Calculated properties

TiAgCu2 in I4/mmm, on the lattice of TiRhCu2
functional: DFT (PBEsol)
density of states within about 0.2 eV of the Fermi energy: 0.815 states/eV per atom
average Fermi velocity: 2.540 10⁵ m/s
ħω_p (directional average): 3.901 eV
basal-plane Drude plasma energy ħω_p: 4.556 eV
orientation-averaged ρλ product: 11.47 10⁻¹⁶ Ω m²
product of resistivity and electron mean free path in the ab plane: 8.722 10⁻¹⁶ Ω m²

(001)-oriented orthorhombic ReNd₃O₇ surface in Cmcm, terminated by a half-occupied layer of NdRe, with 2 O beneath
functional: r2SCAN meta-GGA
remark: 4f moments left out
local magnetic moment of the topmost Re atoms: 0.69 Bohr magnetons

monoclinic Be₂Si₂As₃P in C2, v_Be, in the growth that favours it most
functional: r²SCAN with HSE06 band edges
remark: further charges may be stable
formation energy at the VBM for charge state +2: 2.29 eV
formation energy at the VBM for charge state 0: 2.48 eV
formation energy at the VBM for charge state -1: 2.82 eV
formation energy at the VBM for charge state -2: 3.55 eV

orthorhombic Ga₂Fe₂RhCo₃ in Fmmm
functional: DFT (PBEsol)
cell volume per atom: 12 A^3/atom

interface of In₀.₁₂₅Ga₀.₈₇₅As with AlAs₀.₈₇₅Sb₀.₁₂₅, pseudomorphic on InP(001)
functional: HSE06 + SOC
CBO (AlAs₀.₈₇₅Sb₀.₁₂₅ − In₀.₁₂₅Ga₀.₈₇₅As): 0.523 eV
VBO (In₀.₁₂₅Ga₀.₈₇₅As − AlAs₀.₈₇₅Sb₀.₁₂₅): 0.398 eV
calculated bandgap of In₀.₁₂₅Ga₀.₈₇₅As: 0.616 eV
calculated bandgap of AlAs₀.₈₇₅Sb₀.₁₂₅: 1.537 eV

(010)-oriented orthorhombic SiSe surface in Cmc2₁
functional: r²SCAN+rVV10
VBM depth below vacuum: 5.0 eV

Cs2NaMnF6 in C2/m, (100) surface, ending in Cs over F and Cs
functional: r²SCAN+U
E_CBM − ESS (lowest unoccupied surface state): 0.14 eV
isotropic part of the surface stress tensor (positive for tension): 0.3 N/m

triclinic IrAg₂CsCl₈ in P1̄
functional: r²SCAN+rVV10
silver 4d density of states at the Fermi energy per eV per silver atom: 0.56
iridium 5d density of states at the Fermi energy per eV per iridium atom: 1.17
chlorine 3p density of states at the Fermi energy per eV per chlorine atom: 0.31